compound  symmetry  system  functional  remark  specific surface energy [J m⁻²]
Sr2GeNAs  P21/m  (010) surface, 3.9 Å film  mBEEF  doubtful: it includes the strain energy of another functional's geometry  0.41
Al₂Au₂Sm(112) surface  P4/nmm  top layer AuAl, then Sm₂Au₂Al₂  DFT (r2SCAN)  -  1.24
NiAgCu4  P-3m1  (11-20) surface, 7.8 Å film  EAM (force field)  -  1.46
Pd₆ZrMg₅(001) surface  Immm  top layer Mg₂Pd₂, then MgZrPd₂  DFT (r2SCAN)  -  1.11
NbPd4  I4/m  (100) surface, 12.5 Å film  hybrid DFT (HSE06)  doubtful: it includes the strain energy of another functional's geometry  1.92
Sr3Mg8Cr(PO4)8  P-1  (101) surface  DFT (r2SCAN)  -  0.74
GaHf₂C(112̄0) surface  R3̄m  6.5 Å thick  PET-MAD-S 1.6 (machine-learned potential)  -  2.47
ZnBa₂(101) surface  I4/mmm  top layer Ba, then Zn  r2SCAN+rVV10  -  0.65
AuCuF₅(010) surface  P1̄  top layer a half layer of Au, then F  DFT (r2SCAN)  -  0.18
spinel nickel germanate(100) surface  -  -  r2SCAN+U  may be polar  1.70
Al₆Au₃Co(112̄0) surface  P3m1  8.5 Å thick  DFT (r2SCAN)  -  1.19
SnHgTl₂Se₄(100) surface  I4̄2m  -  DFT (r2SCAN)  -  0.18
Sn₂InSb(022̄1) surface  R3m  -  r2SCAN+rVV10  -  0.72
NaLi4NBr2  R-3m  (11-20) surface, 5.7 Å film  DFT (r2SCAN)  -  0.31
Al₂MgSe₄(211) surface  I4̄  -  r2SCAN+rVV10  -  0.75
NdCuTe2  P21/c  (11-1) surface  r2SCAN+rVV10  -  0.49
MgCa₃O₄(102) surface  Pmmm  top layer MgCa3O4, then MgCa3O4  DFT (r2SCAN)  -  0.75
ZnCdCa₂S₄(110) surface  I4̄2m  -  DFT (r2SCAN)  -  0.51
NiIrSrSb₂(100) surface  P4/nmm  11.4 Å thick  SevenNet-l3i5 (machine-learned potential)  -  0.52
CuGaTeS  I212121  (012) surface  DFT (r2SCAN)  -  0.37
Ti₂Si₂SbAs(001) surface  P4mm  -  DFT (r2SCAN)  -  0.77
Ta₄As₃(301) surface  C2/m  -  r2SCAN+rVV10  -  1.06
MnAs2O6  P-31m  (10-11) surface  DFT (r2SCAN)  -  0.95
Mg₃Cs₄GeI₁₂(011̄2) surface  R3̄m  -  r2SCAN+rVV10  -  0.17
WMoGe2  P-6m2  (11-20) surface, 6.3 Å film  DFT (r2SCAN)  -  2.19
CaTa2O6  C2/m  (10-1) surface, ending in O over O and TaO  DFT (r2SCAN)  -  0.69
AlInO₃(010) surface  Pna2₁  -  DFT (r2SCAN)  -  1.41
Pb₂SeO₄F₂(110) surface  C2/c  8.7 Å thick  hybrid DFT (HSE06)  -  0.21
Ga3AsTeSe2  Cm  (010) surface  r2SCAN+rVV10  -  0.52
IrGe₂(001) surface  C2/m  top layer Ge, then Ir  DFT (r2SCAN)  -  1.24
Bi₂ZnBa₂(130) surface  Ibam  top layer Ba, then Bi and BaBi  r2SCAN+rVV10  -  0.54
TeSe₂(101̄7) surface  R3̄m  top layer Se, then Te  r2SCAN+rVV10  -  0.33